First-principles data

Calculations on BiP (space group C2/m) with r2SCAN+rVV10 yield an unscreened Drude plasma energy of 5.76 eV, a smallest principal value of unscreened ħω_p of 1.28 eV, a lowest volume plasmon energy E_p of 15.18 eV, a plasmonic figure of merit −ε′/ε″ at 633 nm of 0.34 and a solar absorptivity of the opaque material of 36 %.
Calculations on an Au_Ni center (14-fold site) in dinickel germanide (space group P63/mmc, hexagonal) (1 in 24) with DFT-r2SCAN yield a ΔE_sub of 1.2 eV.